compound  symmetry  method  result
fluorite-type SrCl2  Fm-3m  DFT (LDA)  unit cell volume 314.2 Å³; number of formula units Z 4
tetragonal Al1 Ge1 Re1  I4mm, tetragonal  DFT-r2SCAN  unit cell volume (6 atoms) 85.32 Å³; volume per atom 14.22 Å³
tetragonal B2 Cs1 Ta8 Te8  P4/m, tetragonal  DFT-r2SCAN  unit cell volume (Z = 1) 507.3 Å³
tetragonal Ba2 O1 Sn1 Sr1  P4/mmm, tetragonal  DFT-PBEsol  unit cell volume 150.4 Å³; number of formula units Z 1
orthorhombic Np1 O6 U1  Fmmm, orthorhombic  DFT-r2SCAN  unit cell volume (Z = 4) 578.9 Å³; volume per atom 18.09 Å³
tetragonal Ge1 Sn1  I-4m2, tetragonal  DFT-PBE  unit cell volume 94.67 Å³; number of formula units Z 2
MgSnP2  R3m  DFT-PBE  unit cell volume (hexagonal axes) 308.0 Å³; number of atoms in the cell 12
zinc-blende indium monoantimonide  -  DFT-PBE  unit cell volume 292.2 Å³; number of atoms in the cell 8
NaMg  Pmmn  PW91  unit cell volume 111.8 Å³; number of formula units Z 2; volume per atom 27.96 Å³
trigonal Cd2 Cs1 P2 Rb1  P-3m1, trigonal  DFT-PBEsol  unit cell volume 182.7 Å³; number of formula units Z 1
rhombohedral Ba1 F6 Mo1  R-3m, rhombohedral  DFT-HSE06  unit cell volume (hexagonal axes, Z = 3) 365.0 Å³
monoclinic La4 P1 Pd1 S2  P2/m, monoclinic  DFT-r2SCAN  unit cell volume 214.7 Å³; number of formula units Z 1; volume per atom 26.84 Å³
trigonal F6 Pt1 Tl2  P-3m1, trigonal  PET-MAD-S 1.6 (machine-learned potential)  unit cell volume 147.9 Å³; number of formula units Z 1; volume per atom 16.44 Å³
tetragonal Al1 Ga1 Sr1 Te4  P4/nbm, tetragonal  DFT-PBEsol  unit cell volume 443.6 Å³; number of formula units Z 2
orthorhombic B6 Cr1 La1 Mo1  Imm2, orthorhombic  DFT-r2SCAN  unit cell volume (Z = 2) 184.3 Å³; volume per atom 10.24 Å³
triclinic C6H16CaN14O10  P-1, triclinic  r²SCAN+rVV10  unit cell volume 474.2 Å³; number of formula units Z 1
rhombohedral C5 Ta2 Ti2 V1  R-3m, rhombohedral  DFT-PBEsol  unit cell volume (hexagonal axes, 30 atoms) 303.1 Å³
cubic Cl6 Si1 Tl2  Fm-3m, cubic  DFT-PBEsol  unit cell volume 878.8 Å³; number of atoms in the cell 36
tetragonal Cu1 Mo2  I4/mmm, tetragonal  DFT (LDA)  unit cell volume (Z = 2) 84.05 Å³; volume per atom 14.01 Å³
Rb13K4CuC18O18N18  C2  DFT-r2SCAN  unit cell volume 2277 Å³; number of atoms in the cell 144
Ga7P2As4Sb  R3m  DFT-r2SCAN  unit cell volume (hexagonal axes) 959.1 Å³; number of atoms in the cell 42
TaNi4Cu  F-43m  MACE-MPA-0 (machine-learned potential)  unit cell volume (Z = 4) 292.9 Å³
isoferroplatinum (FePt3)  -  DFT-PBEsol  unit cell volume 57.16 Å³; number of atoms in the cell 4
rhombohedral K1 S1 Sc1 Se1  R3m, rhombohedral  DFT-PBEsol  unit cell volume (hexagonal axes) 285.5 Å³; number of atoms in the cell 12